Computed values

r²SCAN gives Au2RhSc (P4/mmm) (uniaxial ε_[110] = +3%, ε_⊥ = 0) a lowest zone-centre optic mode frequency (negative when imaginary) of 87.80 cm⁻¹.
HSE06 gives Sr2Mg2SiGe (P4mm) (-0.75% uniaxial strain along [110]) a lowest zone-centre optic mode frequency (negative when imaginary) of 95.34 cm⁻¹.
r²SCAN gives CrO6Sn2Zn (R3) a lowest zone-centre optic mode frequency (negative when imaginary) of 106.2 cm⁻¹.
PBEsol predicts that LaYO3 (lanthanum yttrium oxide) (P-3m1) (at p = 2.5 GPa) has a lowest zone-centre optic mode frequency (negative when imaginary) of 76.66 cm⁻¹, an orientation-averaged phonon thermal conductivity at 300 K of 4.158 W/m·K, a phonon thermal conductivity κ_ph in the plane normal to c at 300 K of 4.135 W/m·K, a c-axis phonon thermal conductivity κ_ph at T = 300 K of 4.206 W/m·K and a direction-averaged lattice contribution to the thermal conductivity at 300 K with every element isotopically pure of 4.160 W/m·K.
MACE-MPA-0 (machine-learned potential) gives CaBi2O6 (P-31m) a lowest zone-centre optic mode frequency (negative when imaginary) of 67.99 cm⁻¹.
PBEsol gives BrCl2CsSn (Cm) a lowest zone-centre optic mode frequency (negative when imaginary) of 36.23 cm⁻¹.
BEEF-vdW gives BaCaOSe (P63mc) (with the lattice vectors of BaCaOS) a lowest zone-centre optic mode frequency (negative when imaginary) of 49.83 cm⁻¹.
PBEsol gives cubic potassium tantalate (initial structure: P4mm) a lowest zone-centre optic mode frequency (negative when imaginary) of 49.81 cm⁻¹.